Calculations on AgLi2AsSe4 (I-4, no. 82) with r²SCAN+rVV10 shifted to the HSE06 gap yield a refractive index at long wavelengths of 2.53, an electronic permittivity of 6.39, a refractive index at 589 nm of 3.19, a birefringence at long wavelengths of 0.127, a birefringence at 589 nm of 0.337 and an onset of direct absorption at 1 per μm of 2.00 eV.
With r²SCAN shifted to the HSE06 gap, we obtain for WN2 (Fd-3m) a refractive index at long wavelengths of 2.77, an electronic permittivity of 7.67, a refractive index at 589 nm of 3.49, an onset of direct absorption at 1 per μm of 1.41 eV, a theoretical onset above band gap of 0.01 eV and an onset of direct absorption at 10 per μm of 1.84 eV.
Calculations on defect chalcopyrite mercury indium selenide with r²SCAN+rVV10 shifted to the HSE06 gap yield a refractive index at long wavelengths of 2.74, an electronic permittivity of 7.52, a refractive index at 589 nm of 3.03, a birefringence at long wavelengths of 0.026, a birefringence at 589 nm of 0.050 and an onset of direct absorption at 1 per μm of 1.49 eV.
With r²SCAN+U shifted to the HSE06 gap, we obtain for Ba3Cr2WO9 (P63/mmc) a refractive index at long wavelengths of 2.21, an electronic permittivity of 4.88, a refractive index at 589 nm of 2.29, a birefringence at long wavelengths of 0.043, a birefringence at 589 nm of 0.056 and a Abbe number of 18.
Calculations on ordered Am2Zr1.5Ti0.5O7 (R-3m, no. 166) with r²SCAN shifted to the HSE06 gap yield a refractive index at long wavelengths of 2.14, an electronic permittivity of 4.58, a refractive index at 589 nm of 2.22, a birefringence at long wavelengths of 0.010, a birefringence at 589 nm of 0.006 and a Abbe number of 16.
With r²SCAN+rVV10 shifted to the HSE06 gap, we obtain for KSr2Cd2Sb3 (Pnma) a refractive index at long wavelengths of 3.30, an electronic permittivity of 10.9, a refractive index at 589 nm of 3.94, a birefringence at long wavelengths of 0.074, a birefringence at 589 nm of 0.099 and an onset of direct absorption at 1 per μm of 1.09 eV.
Calculations on MgNiSiO4 (Pnma) with r²SCAN+U shifted to the HSE06 gap yield a refractive index at long wavelengths of 1.72, an electronic permittivity of 2.97, a refractive index at 589 nm of 1.74, a birefringence at long wavelengths of 0.056, a birefringence at 589 nm of 0.060 and a Abbe number of 58.
With r²SCAN+rVV10 shifted to the HSE06 gap, we obtain for MgK2S2 (Ibam, no. 72) a refractive index at long wavelengths of 1.84, an electronic permittivity of 3.40, a refractive index at 589 nm of 1.90, a birefringence at long wavelengths of 0.028, a birefringence at 589 nm of 0.033 and a Abbe number of 22.
With r²SCAN+rVV10 shifted to the HSE06 gap, we obtain for PbTl2GeS4 (P21/c, no. 14) a refractive index at long wavelengths of 2.77, an electronic permittivity of 7.66, a refractive index at 589 nm of 3.06, a birefringence at long wavelengths of 0.006, a birefringence at 589 nm of 0.021 and an onset of direct absorption at 1 per μm of 2.66 eV.
With r²SCAN shifted to the HSE06 gap, we obtain for thallium(I) dichromate (P-1, no. 2) a refractive index at long wavelengths of 2.22, an electronic permittivity of 4.92, a refractive index at 589 nm of 2.36, a birefringence at long wavelengths of 0.156, a birefringence at 589 nm of 0.215 and a Abbe number of 10.
With r²SCAN+rVV10 shifted to the HSE06 gap, we obtain for C16H10N4O5 (C2/c, no. 15) a refractive index at long wavelengths of 1.92, an electronic permittivity of 3.69, a refractive index at 589 nm of 2.01, a birefringence at long wavelengths of 0.486, a birefringence at 589 nm of 0.570 and a Abbe number of 13.
Calculations on sodium zinc orthosilicate (Pc, no. 7) with r²SCAN shifted to the HSE06 gap yield a refractive index at long wavelengths of 1.59, an electronic permittivity of 2.53, a refractive index at 589 nm of 1.61, a birefringence at long wavelengths of 0.008, a birefringence at 589 nm of 0.009 and a Abbe number of 54.
Calculations on BaSn2VCl8 (P-1) with r²SCAN+U+rVV10 shifted to the HSE06 gap yield a refractive index at long wavelengths of 2.00, an electronic permittivity of 4.01, a refractive index at 589 nm of 2.07, a birefringence at long wavelengths of 0.065, a birefringence at 589 nm of 0.078 and a Abbe number of 21.
Calculations on ordered PbI0.75Br1.25 (P3m1, no. 156) with r²SCAN+rVV10 shifted to the HSE06 gap yield a refractive index at long wavelengths of 2.30, an electronic permittivity of 5.29, a refractive index at 589 nm of 2.44, a birefringence at long wavelengths of 0.072, a birefringence at 589 nm of 0.088 and a Abbe number of 13.
With r²SCAN+rVV10 shifted to the HSE06 gap, we obtain for C9H21AuBr5P (Cc, no. 9) a refractive index at long wavelengths of 1.95, an electronic permittivity of 3.81, a refractive index at 589 nm of 2.08, a birefringence at long wavelengths of 0.240, a birefringence at 589 nm of 0.319 and an onset of direct absorption at 1 per μm of 2.75 eV.
With r²SCAN+U shifted to the HSE06 gap, we obtain for Mn3Li2SbO8 (C2/m, no. 12) a refractive index at long wavelengths of 2.03, an electronic permittivity of 4.13, a refractive index at 589 nm of 2.14, a birefringence at long wavelengths of 0.189, a birefringence at 589 nm of 0.234 and an onset of direct absorption at 1 per μm of 2.61 eV.
With r²SCAN+rVV10 shifted to the HSE06 gap, we obtain for LaAgP2Se6 (P-31c) a refractive index at long wavelengths of 2.60, an electronic permittivity of 6.78, a refractive index at 589 nm of 2.85, a birefringence at long wavelengths of 0.278, a birefringence at 589 nm of 0.356 and an onset of direct absorption at 1 per μm of 2.50 eV.
With r²SCAN shifted to the HSE06 gap, we obtain for OsBa3O7 (P4/mbm, no. 127) a refractive index at long wavelengths of 2.60, an electronic permittivity of 6.75, a refractive index at 589 nm of 2.61, a birefringence at long wavelengths of 0.020, a birefringence at 589 nm of 0.139 and an onset of direct absorption at 1 per μm of 1.25 eV.
With r²SCAN+rVV10 shifted to the HSE06 gap, we obtain for NaSbBr2Cl4 (P42/m, no. 84) a refractive index at long wavelengths of 1.90, an electronic permittivity of 3.61, a refractive index at 589 nm of 1.98, a birefringence at long wavelengths of 0.017, a birefringence at 589 nm of 0.016 and a Abbe number of 12.
Calculations on Mg2AgTl3F9 (C2/m, no. 12) with r²SCAN shifted to the HSE06 gap yield a refractive index at long wavelengths of 1.84, an electronic permittivity of 3.40, a refractive index at 589 nm of 1.83, a birefringence at long wavelengths of 0.126, a birefringence at 589 nm of 0.023 and an onset of direct absorption at 1 per μm of 1.49 eV.
Calculations on KBS2O8 (P4/ncc, no. 130) with r²SCAN shifted to the HSE06 gap yield a refractive index at long wavelengths of 1.57, an electronic permittivity of 2.47, a refractive index at 589 nm of 1.58, a birefringence at long wavelengths of 0.014, a birefringence at 589 nm of 0.014 and a Abbe number of 91.
With r²SCAN shifted to the HSE06 gap, we obtain for potassium hexafluorophosphate (Fm-3m, no. 225) a refractive index at long wavelengths of 1.27, an electronic permittivity of 1.61, a refractive index at 589 nm of 1.27, a Abbe number of 140, an onset of direct absorption at 1 per μm of 10.60 eV and a theoretical onset above band gap of 1.08 eV.
With r²SCAN+rVV10 shifted to the HSE06 gap, we obtain for FrK2At3 (P-3m1) a refractive index at long wavelengths of 1.82, an electronic permittivity of 3.30, a refractive index at 589 nm of 1.87, a birefringence at long wavelengths of 0.011, a birefringence at 589 nm of 0.014 and a Abbe number of 20.
Calculations on barium diuranate (I41/amd, no. 141) with r²SCAN shifted to the HSE06 gap yield a refractive index at long wavelengths of 2.04, an electronic permittivity of 4.16, a refractive index at 589 nm of 2.09, a birefringence at long wavelengths of 0.259, a birefringence at 589 nm of 0.277 and a Abbe number of 28.